ZrRhGa5 [P4/mmm] / r2SCAN / nearest-neighbour bond length d(Rh–Ga): 2.51 Å / smallest gallium–gallium separation d_min: 2.74 Å / nearest-neighbour bond length d(Zr–Ga): 2.88 Å
Au2CrPd [P4/mmm, #123] / r2SCAN / elastic stiffness C11: 187 GPa / elastic stiffness C12: 106 GPa / elastic stiffness C13: 140 GPa / elastic stiffness C33: 179 GPa / elastic stiffness C44: 73.9 GPa / elastic stiffness C66: 25.3 GPa